Calculated properties

1. PtSBr in C2/m, no. 12: HSE06+D3 total spin moment per formula unit 0.00 μB
2. Y2ScFeGe3 in C2/m, no. 12: DFT (r2SCAN) total spin moment per formula unit 0.00 μB
3. Ag13OsO6 in Fm-3c, no. 226: DFT (r2SCAN) total spin moment per formula unit 0.65 μB
4. BaMg2Ga2N4 in Cm: hybrid DFT (HSE06) total spin moment per formula unit 0.00 μB
5. Eu2Y in P6_3/mmc, no. 194: r²SCAN+rVV10 total spin moment per formula unit 0.57 μB
6. BePtBr4 in C2/c, no. 15: HSE06+D3 total spin moment per formula unit 0.00 μB
7. La4SbTe7 in P-4m2, no. 115: DFT (r2SCAN) total spin moment per formula unit 0.00 μB
8. Hf6Ru3Au4Sn7 in R3, no. 146: DFT (r2SCAN) total spin moment per formula unit 0.00 μB